According to HSE06, CdHF$_3$ in P2$_1$/c has a calculated smallest valence-to-conduction band separation at the same k-point of 6.12 eV and a calculated band gap including spin-orbit coupling of 6.06 eV.

According to HSE06, LuBiCd$_2$O$_6$ in R$\bar{3}$ has a calculated smallest valence-to-conduction band separation at the same k-point of 2.52 eV, a calculated band gap including spin-orbit coupling of 2.53 eV and a calculated direct band gap with SOC of 2.53 eV.